DFT results

At the r2SCAN level, ortho-II Ba₄Y₂Cu₆O₁₃ shows a ∂Pa/∂T at constant strain at 300 K of 4.0 MPa/K, a thermal pressure slope ∂Pth/∂T along b at 300 K of 4.5 MPa/K and a temperature derivative of thermal pressure in the c direction at 300 K of 4.2 MPa/K.